cubic LaPdAu<sub>4</sub> (space group F-43m) | r2SCAN meta-GGA | R at λ = 450 nm: 53 % | R at λ = 550 nm: 53 % | R at λ = 633 nm: 57 % | R at λ = 650 nm: 58 %
Y4Ru3Zn (space group P4/mmm) | r2SCAN meta-GGA | R at λ = 450 nm: 42 % | R at λ = 550 nm: 52 % | R at λ = 633 nm: 54 % | R at λ = 650 nm: 54 %
MgNbPd2 (space group P4/mmm) | r2SCAN meta-GGA | R at λ = 450 nm: 46 % | R at λ = 550 nm: 61 % | R at λ = 633 nm: 64 % | R at λ = 650 nm: 64 %
Y4RuPd2 (space group R-3m) | r2SCAN meta-GGA | R at λ = 450 nm: 48 % | R at λ = 550 nm: 44 % | R at λ = 633 nm: 49 % | R at λ = 650 nm: 52 %
cubic Y<sub>6</sub>Mg<sub>23</sub>Zn (space group Fm-3m) | r2SCAN meta-GGA | R at λ = 450 nm: 69 % | R at λ = 550 nm: 67 % | R at λ = 633 nm: 66 % | R at λ = 650 nm: 66 %
hexagonal Zr<sub>2</sub>CrAl<sub>3</sub> (space group P6<sub>3</sub>/mmc) | r2SCAN meta-GGA | R at λ = 450 nm: 50 % | R at λ = 550 nm: 51 % | R at λ = 633 nm: 57 % | R at λ = 650 nm: 58 %
Ca2Cu4Ga5 (space group Immm) | r2SCAN meta-GGA | R at λ = 450 nm: 57 % | R at λ = 550 nm: 58 % | R at λ = 633 nm: 60 % | R at λ = 650 nm: 60 %
monoclinic Y<sub>2</sub>Mg<sub>2</sub>Ge<sub>3</sub> (space group C2/m) | r2SCAN meta-GGA | R at λ = 450 nm: 43 % | R at λ = 550 nm: 44 % | R at λ = 633 nm: 48 % | R at λ = 650 nm: 48 %